Calculated properties

Q: What does r²SCAN give for the (101̄1) surface of V₂Mn₃Al in P3̄m1?
A: The surface energy is 2.4 J/m2.